Calculated properties

Formula  Space group  Method  Position of the strongest Raman peak [cm^-1]  Integrated intensity of the strongest Raman line as a percentage of the total  Absolute Raman efficiency of the dominant peak [×10⁻⁹ per cm per sr]  Differential Raman cross section per unit volume summed over all lines [×10⁻⁹ per cm per sr]  Mean ε∞
CoAl3O6  R3  r²SCAN+U and r²SCAN  688  19  130  690  4.02
LaGaSe2  Pm  r²SCAN+rVV10 and r²SCAN  136  36  11000  31000  11.68
Li4Ca3Si2N6  C2/m  r²SCAN  583  20  52  260  4.61
ordered MgSe0.5S0.5  No. 115  r²SCAN  332  48  25  51  4.01
gamma-Hf(H2PO4)(PO4)·2H2O  -  r²SCAN+rVV10 and r²SCAN  3383  11  31  270  2.46
BaBeO4Si  No. 8  r²SCAN  977  17  14  82  2.82
F11LaZr2  No. 72  r²SCAN  602  38  18  47  2.33
AlCOSc  No. 186  r²SCAN  222  32  400  1200  7.02